NaBiO$_{3}$ (sodium bismuthate(V)) [No. 161] by DFT-HSE06 -> unit cell volume (hexagonal axes, 30 atoms) 389.4 Å³, volume per atom 12.98 Å³
PmPo [No. 225] by DFT-HSE06 -> unit cell volume (8 atoms) 262.2 Å³, volume per atom 32.77 Å³